Task: estimate the r2SCAN+rVV10 result for PtCa3Ba [Pmn21].
Answer: volume-normalized absorption cross section of a small nanosphere in water (400–700 nm) 52 μm²/μm³ and volume-normalized absorption cross section of a small nanosphere in water (700–1350 nm) 7.1 μm²/μm³

Task: estimate the r2SCAN+rVV10 with HSE06 band edges result for the Cl(O) defect in pyrophyllite dehydroxylate (Al2Si4O11) (site 1a at 0 0 0, in the growth that favours it most) (remark: further charges may be stable).
Answer: formation energy for E_F in the middle of the band gap 0.44 eV

Task: estimate the DFT-r2SCAN result for AlGaTi6 [P-6m2].
Answer: maximum ρλ over the transport axes 64.7 ×10⁻¹⁶ Ω m² and spin polarization P of the electric current 4 %

Task: estimate the DFT-r2SCAN result for BiZnMg14 [P-6m2].
Answer: spectral width of the hyperbolic regime 0.00 eV and avg. Im ε_inter for λ from 800 to 2500 nm 81